r²SCAN+rVV10 run on RhSr₂Ge in #160 finished: unscreened intraband plasma energy = 4.04 eV, smallest eigenvalue of the unscreened plasma frequency tensor = 2.13 eV, position of the lowest plasmon resonance = 10.43 eV, plasmonic quality factor −ε1/ε2 at 633 nm = 0.48, solar absorptance at zero transmittance = 43 %, visible light transmission (VLT) through a 10 nm film = 49 %
r2SCAN run on Sm₃SbO₇ in #63 finished: 5d orbital population per Sm atom (occupied states) = 1.2, band center ε_5d − E_VBM of occupied Sm states = -2.39 eV, 5s orbital population per Sb atom (occupied states) = 0.7, band center ε_5s − E_VBM of occupied Sb states = -7.91 eV, 5p orbital population per Sb atom (occupied states) = 1.1, band center ε_5p − E_VBM of occupied Sb states = -4.57 eV
r2SCAN run on ZrSc₂PtO₆ in #65 finished: formation enthalpy = -3.0 eV atom⁻¹
GFN1-xTB (tight binding) run on GaAl2As3 in C222 finished: lowest ω_opt(Γ) (< 0 if imaginary) = 55.67 1/cm
r2SCAN run on TiMnAu4 in P4/mmm finished: calculated Eg = 0.0 eV
r2SCAN run on Pd₃Y₆La in #36 finished: net magnetization = 0.0 Bohr magnetons per atom
r2SCAN run on CrCuGeS₄ in #74 finished: hole eff. mass (a direction) = 0.64 m0, mh* (∥ c) = 1.1 m0, effective hole mass parallel to b = 1.4 m0
r2SCAN run on AgKRbF₆ in #8 finished: energy above hull (E_hull) = 4 meV per atom, cohesive energy of the solid = 3.10 eV atom⁻¹, calculated density = 4.06 g/cm³
r²SCAN+rVV10 run on orthorhombic perovskite SrRuO₃(100)/orthorhombic LaGaO₃(100) stack finished: d_min (film–substrate) = 1.98 Å, interfacial dipole energy = 0.298 eV
HSE06 run on Bi₃SbTe₆ in #166, Te 3d5/2 core level finished: core-electron binding energy (CEBE) measured from the VB top = 569.12 eV
r²SCAN+rVV10 run on CrSeS in #11 finished: principal EFG component Vzz at the S site = -2.91 ×10²¹ V/m², EFG asymmetry (S) = 0.60, S quadrupolar coupling constant CQ (absolute value) = 4.89 MHz, maximum sulfur nuclear quadrupole resonance (NQR) frequency = 2.58 MHz
HSE06 run on Al₄Ni₃Rh in #123, Ni-site Cu (Cu_Ni) (site 1 of 2), 1 in 12 finished: substitution energy E_sub = 1.0 eV